Computed values

* rock-salt NTi: vdW-DF-cx unit cell volume (Z = 4) 75.55 Å³
* Tl3Zn2Cl2F5 (space group I4/mmm): r2SCAN+rVV10 volume of the unit cell 423.4 Å³, number of atoms in the cell 24